Computed values

When β-tin Ge (space group I41/amd) is calculated with PET-OMat-S (machine-learned potential), the cell volume V is 77.38 Å³ and the number of atoms in the cell is 4. When HfV (space group P$\bar{6}$m2, #187) is calculated with DFT (PBEsol), the cell volume V (2 atoms) is 35.74 Å³ and the volume per atom is 17.87 Å³. When SrNd$_{63}$ (space group Fm$\bar{3}$m, #225) is calculated with r2SCAN meta-GGA, the cell volume V is 9137 Å³ and the number of formula units Z is 4. We ran r2SCAN meta-GGA on Ni$_{2}$AuAl (space group P4/mmm, #123) and found that its cell volume V is 50.94 Å³ and its number of atoms in the cell is 4.